AlAs0.1875Sb0.8125/InAs0.6875Sb0.3125 on GaSb(001); HSE06 with spin–orbit coupling; conduction band lineup (InAs<sub>0.6875</sub>Sb<sub>0.3125</sub> measured from AlAs<sub>0.1875</sub>Sb<sub>0.8125</sub>) -1.194 eV; calculated band gap of AlAs<sub>0.1875</sub>Sb<sub>0.8125</sub> 1.441 eV
TaNbCAs (P6<sub>3</sub>mc); r2SCAN; volume 14.3 A^3/atom
Ca<sub>2</sub>Ir<sub>2</sub>Ga<sub>3</sub> (C2/m); r2SCAN; density of states at the Fermi level with spin-orbit coupling 0.41 per eV per atom
BaCoNiP<sub>2</sub> (I-4m2); HSE06; softest optical mode frequency at q = 0 (negative if unstable) 97.94 cm-1